First-principles data

C<sub>6</sub>H<sub>11</sub>NO<sub>4</sub> in #5 was studied in r2SCAN+rVV10, where its C46 equals -0.1 GPa. Ga3 Sc3 Zn2 in #63 was studied in r2SCAN, where its C11 equals 169 GPa, its C12 equals 62.0 GPa, its C13 equals 47.7 GPa, its C22 equals 148 GPa, its C23 equals 53.2 GPa and its C33 equals 168 GPa. Within r2SCAN+rVV10, Cr2 Te4 Zn1 in #227 is found to have a C11 of 91.3 GPa, a C12 of 45.2 GPa and a C44 of 34.5 GPa. B1 Ca2 Pt6 in #225 was studied in r2SCAN, where its C11 equals 231 GPa, its C12 equals 140 GPa and its C44 equals 54.4 GPa.